Computed values

| Compound | Symmetry | Case | Method | Remark | Electron effective mass m* [m_e] |
|---|---|---|---|---|---|
| tetragonal ordered AlP0.5Sb0.5 | P-4m2, #115 | -0.75% uniaxial strain along [001] | PBE+D3 | - | 0.21 |
| tetragonal B2TaNbO8 | I-4m2, #119 | 1 + 1 superlattice | GGA-PBEsol | doubtful | 3.68 |